With r2SCAN+rVV10, we obtain for BaSrC3 [P-1] a cell volume (Z = 2) of 187.0 Å³.
Calculations on LaYO3 [P3m1] with MACE-MPA-0 (machine-learned potential) yield a cell volume (5 atoms) of 76.42 Å³ and a volume per atom of 15.28 Å³.
Calculations on HfRuSi [P-62m] with r²SCAN yield a cell volume (9 atoms) of 139.6 Å³ and a volume per atom of 15.51 Å³.
With r²SCAN, we obtain for InGaSe3 [P63/mmc] a cell volume (Z = 2) of 249.0 Å³.
With HSE06, we obtain for CdPt5P [P4/mmm] a cell volume (7 atoms) of 109.2 Å³.
With PET-OMat-S (machine-learned potential), we obtain for CSi5 [C2/m] a cell volume of 402.9 Å³ and a number of formula units Z of 4.
Calculations on NaLi5O3 [Imm2] with r²SCAN yield a cell volume (18 atoms) of 165.2 Å³ and a volume per atom of 9.180 Å³.
With PBEsol, we obtain for Y2Sc2AlN5 [R3m] a cell volume (hexagonal axes, Z = 3) of 355.3 Å³.
With r²SCAN, we obtain for Sm3NiSi2 [Pnma] a cell volume of 556.6 Å³ and a number of formula units Z of 4.
With PBE, we obtain for VO2 [I41/amd] a cell volume of 132.3 Å³ and a number of atoms in the cell of 12.
Calculations on CsCuAl2Te4 [Ama2] with r2SCAN+rVV10 yield a cell volume (32 atoms) of 1053 Å³.
With rev-vdW-DF2, we obtain for Hg2SnF6 [P-1] a cell volume of 152.2 Å³ and a number of formula units Z of 1.
Calculations on ReMn2CuH6 [Fm-3m] with r2SCAN+rVV10 yield a cell volume of 320.8 Å³ and a number of atoms in the cell of 40.
With r²SCAN, we obtain for ReCo [P-6m2] a cell volume (Z = 1) of 25.66 Å³ and a volume per atom of 12.83 Å³.
With PBEsol, we obtain for Pb3In2O5Se [P4/mmm] a cell volume of 187.0 Å³ and a number of atoms in the cell of 11.
With r²SCAN, we obtain for RbLiCrO4 [P31c] a cell volume (Z = 2) of 228.9 Å³.